DFT results

C26H22N6 (space group P-1) by r2SCAN+rVV10 → bulk over shear modulus 1.72, longitudinal sound speed 4.11 km/s, transverse sound speed 2.35 km/s, mean sound speed 2.61 km/s, Debye temperature 375 K, minimum lattice thermal conductivity 1.1 W/(m K)
(ClF2)(BF4) (space group No. 14) by r2SCAN+rVV10 → bulk over shear modulus 1.94, longitudinal sound speed 3.26 km/s, transverse sound speed 1.80 km/s, mean sound speed 2.01 km/s, Debye temperature 255 K, minimum lattice thermal conductivity 0.69 W/(m K)
ordered RhGe0.75Si0.25 (space group No. 6) by r²SCAN (remark: metallic, and in good metals electrons carry most of the heat) → bulk over shear modulus 2.53, longitudinal sound speed 5.40 km/s, transverse sound speed 2.75 km/s, mean sound speed 3.08 km/s, Debye temperature 374 K, minimum lattice thermal conductivity 1.0 W/(m K)
AgPd3S4 (space group No. 84) by r²SCAN (remark: metallic, and in good metals electrons carry most of the heat) → bulk over shear modulus 3.86, longitudinal sound speed 4.64 km/s, transverse sound speed 2.04 km/s, mean sound speed 2.30 km/s, Debye temperature 260 K, minimum lattice thermal conductivity 0.70 W/(m K)
Ca2NiN2 (space group No. 139) by r²SCAN → bulk over shear modulus 1.73, longitudinal sound speed 6.73 km/s, transverse sound speed 3.85 km/s, mean sound speed 4.27 km/s, Debye temperature 513 K, minimum lattice thermal conductivity 1.3 W/(m K)
Sr2Pt2Zn3 (space group C2/m) by r²SCAN (remark: metallic, and in good metals electrons carry most of the heat) → bulk over shear modulus 2.29, longitudinal sound speed 3.59 km/s, transverse sound speed 1.88 km/s, mean sound speed 2.11 km/s, Debye temperature 225 K, minimum lattice thermal conductivity 0.53 W/(m K)
LaZnSbO (space group No. 129) by r²SCAN → bulk over shear modulus 2.42, longitudinal sound speed 3.93 km/s, transverse sound speed 2.03 km/s, mean sound speed 2.27 km/s, Debye temperature 244 K, minimum lattice thermal conductivity 0.58 W/(m K)
CrSnSbO6 (space group No. 163) by r2SCAN+U → bulk over shear modulus 1.86, longitudinal sound speed 7.45 km/s, transverse sound speed 4.17 km/s, mean sound speed 4.64 km/s, Debye temperature 621 K, minimum lattice thermal conductivity 1.8 W/(m K)
PdIr2F9 (space group No. 150) by r²SCAN → bulk over shear modulus 1.56, longitudinal sound speed 3.18 km/s, transverse sound speed 1.87 km/s, mean sound speed 2.07 km/s, Debye temperature 258 K, minimum lattice thermal conductivity 0.67 W/(m K)
Y2MgMnC (space group No. 123) by r²SCAN (remark: metallic, and in good metals electrons carry most of the heat) → bulk over shear modulus 1.31, longitudinal sound speed 5.90 km/s, transverse sound speed 3.63 km/s, mean sound speed 4.00 km/s, Debye temperature 437 K, minimum lattice thermal conductivity 0.98 W/(m K)
Y2AlSi (space group Pmc21) by r²SCAN (remark: metallic, and in good metals electrons carry most of the heat) → bulk over shear modulus 1.37, longitudinal sound speed 6.17 km/s, transverse sound speed 3.75 km/s, mean sound speed 4.15 km/s, Debye temperature 431 K, minimum lattice thermal conductivity 0.93 W/(m K)
Nb3Te2 (space group No. 11) by r²SCAN (remark: metallic, and in good metals electrons carry most of the heat) → bulk over shear modulus 1.94, longitudinal sound speed 4.42 km/s, transverse sound speed 2.45 km/s, mean sound speed 2.73 km/s, Debye temperature 287 K, minimum lattice thermal conductivity 0.65 W/(m K)